Calculated properties

compound & space group & method & result \\
\hline
francium cesium rubidium hydride Fr$_{2}$Cs$_{3}$RbH$_{6}$ & Cm & GGA-PBEsol & unit cell volume 728.0 Å³; number of formula units Z 2; volume per atom 30.34 Å³ \\
yttrium platinum phosphide YPtP & P$\bar{6}$m2 & PET-MAD-S 1.6 (machine-learned potential) & unit cell volume 57.08 Å³; number of atoms in the cell 3 \\